First-principles data

| crystal | space group | method | remark | result |
|---|---|---|---|---|
| Ti2TeSe6 | C2/m | r2SCAN+SOC | The undoped crystal's own electrons and holes change the coefficient by 10 μV/K or more up to 10¹⁹ per cm³ at 300 K, up to 10²⁰ at 600 K and up to 10²⁰ at 900 K, and the second set's often at heavier doping and lower temperature too. Those values hang on the gap, and on giving electrons and holes the same relaxation time. r2SCAN usually makes a gap too narrow. HSE06 gives these bands a gap of 0.38 eV | intrinsic Seebeck coefficient at 300 K 9 uV/K; intrinsic Seebeck coefficient at 600 K 8 uV/K; intrinsic Seebeck coefficient at 900 K 15 uV/K |
| Hf2FePdSb2 | I-42d | r2SCAN+SOC | The undoped crystal's own electrons and holes change the coefficient by 10 μV/K or more up to 10¹⁹ per cm³ at 900 K, and the second set's often at heavier doping and lower temperature too. Those values hang on the gap, and on giving electrons and holes the same relaxation time. HSE06 gives these bands a gap of 1.20 eV | intrinsic Seebeck coefficient along the a axis at 600 K -97 uV/K; intrinsic Seebeck coefficient along the a axis at 900 K -88 uV/K; undoped c-axis Seebeck coefficient at 600 K -572 uV/K; undoped c-axis Seebeck coefficient at 900 K -422 uV/K |
| CdS | R3m | r2SCAN+SOC | - | intrinsic Seebeck coefficient along the a axis at 900 K -651 uV/K; undoped c-axis Seebeck coefficient at 900 K -693 uV/K |
| ZrTi2Ni2Pd2As4 | Pm | r2SCAN+SOC | The undoped crystal's own electrons and holes change the coefficient by 10 μV/K or more up to 10²⁰ per cm³ at 300 K, up to 10²¹ at 600 K and up to 10²¹ at 900 K, and the second set's often at heavier doping and lower temperature too. Those values, of which some even have their sign reversed, hang on the overlap, and on giving electrons and holes the same relaxation time. r2SCAN can close a real gap. HSE06 gives these bands no gap | Seebeck coefficient along the maximum-conductivity direction at zero doping and T = 300 K 8 uV/K; Seebeck coefficient along the maximum-conductivity direction at zero doping and T = 600 K 43 uV/K; Seebeck coefficient along the maximum-conductivity direction at zero doping and T = 900 K 50 uV/K; thermopower S at 300 K (undoped, direction of second-highest electrical conductivity) -33 uV/K; thermopower S at 600 K (undoped, direction of second-highest electrical conductivity) -37 uV/K; thermopower S at 900 K (undoped, direction of second-highest electrical conductivity) -32 uV/K |
| Al2Te5 | I4/m | HSE06+SOC | - | intrinsic Seebeck coefficient at 900 K 49 uV/K |
| alpha-As2Te3 | C2/m | HSE06+SOC | - | intrinsic Seebeck coefficient along the least conductive principal axis at 600 K -403 uV/K; intrinsic Seebeck coefficient along the least conductive principal axis at 900 K -262 uV/K |
| β-SnS | Cmcm | r2SCAN+SOC | The undoped crystal's own electrons and holes change the coefficient by 10 μV/K or more up to 10¹⁸ per cm³ at 600 K and up to 10¹⁹ at 900 K, and the second set's often at heavier doping and lower temperature too. Those values hang on the gap, and on giving electrons and holes the same relaxation time. r2SCAN usually makes a gap too narrow. HSE06 gives these bands a gap of 0.55 eV | intrinsic Seebeck coefficient at 300 K 190 uV/K; intrinsic Seebeck coefficient at 600 K 99 uV/K; intrinsic Seebeck coefficient at 900 K 59 uV/K |
| Sn3TeSeS | P21/m | r2SCAN+SOC | The undoped crystal's own electrons and holes change the coefficient by 10 μV/K or more up to 10¹⁹ per cm³ at 600 K and up to 10¹⁹ at 900 K, and the second set's often at heavier doping and lower temperature too. Those values, of which some even have their sign reversed, hang on the gap, and on giving electrons and holes the same relaxation time. r2SCAN usually makes a gap too narrow. HSE06 gives these bands a gap of 0.54 eV | intrinsic Seebeck coefficient along the least conductive principal axis at 300 K -603 uV/K; intrinsic Seebeck coefficient along the least conductive principal axis at 600 K -338 uV/K; intrinsic Seebeck coefficient along the least conductive principal axis at 900 K -265 uV/K |
| LiNdGe | P-62m | HSE06 hybrid DFT | - | undoped c-axis Seebeck coefficient at 300 K -47 uV/K; undoped c-axis Seebeck coefficient at 600 K -52 uV/K; undoped c-axis Seebeck coefficient at 900 K -45 uV/K |
| GeSb2Se4 | R3m | r2SCAN+SOC | The undoped crystal's own electrons and holes change the coefficient by 10 μV/K or more up to 10¹⁹ per cm³ at 300 K, up to 10²⁰ at 600 K and up to 10²⁰ at 900 K, and the second set's often at heavier doping and lower temperature too. Those values, of which some even have their sign reversed, hang on the gap, and on giving electrons and holes the same relaxation time. r2SCAN usually makes a gap too narrow. HSE06 gives these bands a gap of 0.08 eV | intrinsic Seebeck coefficient at 300 K 35 uV/K; intrinsic Seebeck coefficient at 600 K 30 uV/K; intrinsic Seebeck coefficient at 900 K -4 uV/K |
| Ag2PdSnF8 | P-1 | r2SCAN+SOC | The undoped crystal's own electrons and holes change the coefficient by 10 μV/K or more up to 10¹⁸ per cm³ at 900 K, and the second set's often at heavier doping and lower temperature too. Those values hang on the gap, and on giving electrons and holes the same relaxation time. r2SCAN usually makes a gap too narrow. HSE06 gives these bands a gap of 2.94 eV; The holes are so heavy that they may hop rather than move in bands, which the calculation assumes | Seebeck coefficient along the maximum-conductivity direction at zero doping and T = 600 K 30 uV/K; Seebeck coefficient along the maximum-conductivity direction at zero doping and T = 900 K 76 uV/K; thermopower S at 600 K (undoped, direction of second-highest electrical conductivity) 477 uV/K; thermopower S at 900 K (undoped, direction of second-highest electrical conductivity) 208 uV/K; intrinsic Seebeck coefficient along the least conductive principal axis at 600 K -1107 uV/K; intrinsic Seebeck coefficient along the least conductive principal axis at 900 K -693 uV/K |
| TiS3 | Cmcm | HSE06+SOC | - | intrinsic Seebeck coefficient along the a axis at 600 K 614 uV/K; intrinsic Seebeck coefficient along the a axis at 900 K 429 uV/K; Seebeck coefficient S_b of the undoped material at 900 K -29 uV/K; undoped c-axis Seebeck coefficient at 600 K -298 uV/K; undoped c-axis Seebeck coefficient at 900 K -181 uV/K |